Computed values

At the a learned potential, on slabs that it relaxed and DFT didn't level, scandium chromite (ScCrO3) (space group Pnma) shows a Wulff-averaged surface energy from slabs optimized by a machine learning interatomic potential without DFT relaxation of 1.96 J m-2, an area fraction of the dominant facet family in the Wulff shape (MLIP-relaxed slabs, no DFT relaxation) of 67 %, a flatness of the equilibrium crystal shape from slabs relaxed with a machine-learning potential rather than DFT of 1.11, an elongation of the Wulff polyhedron based on surface slabs relaxed by a machine-learned force field instead of DFT of 1.008 and an equilibrium morphology sphericity (slabs optimised by ML potential, not by DFT) of 0.93.
According to a learned potential, on slabs that it relaxed and DFT didn't, Ba2SiSe2S2 (space group P21/m) has a Wulff-averaged surface energy from slabs optimized by a machine learning interatomic potential without DFT relaxation of 0.42 J m-2, an area fraction of the dominant facet family in the Wulff shape (MLIP-relaxed slabs, no DFT relaxation) of 36 %, a flatness of the equilibrium crystal shape from slabs relaxed with a machine-learning potential rather than DFT of 1.19, an elongation of the Wulff polyhedron based on surface slabs relaxed by a machine-learned force field instead of DFT of 1.04 and an equilibrium morphology sphericity (slabs optimised by ML potential, not by DFT) of 0.87.